Simulation summary

Calculations on Ba2HgSi (Fm-3m) with r2SCAN meta-GGA yield a density of 6.14 g/cm^3, a formation energy with respect to competing phases of 70 meV per atom and an atomization energy per atom of 2.79 eV per atom. Calculations on Pb4HgS5 (Amm2) with r2SCAN+rVV10 yield a density of 7.56 g/cm^3, a formation energy with respect to competing phases of 20 meV per atom and an atomization energy per atom of 3.42 eV per atom. Calculations on Li4CrN3 (C2/m) with r2SCAN meta-GGA yield a density of 2.64 g/cm^3, a formation energy with respect to competing phases of 106 meV per atom and an atomization energy per atom of 3.71 eV per atom. Calculations on CrS2 (Pa-3) with DFT (PBE) yield a net magnetization of 0.7 μB/atom.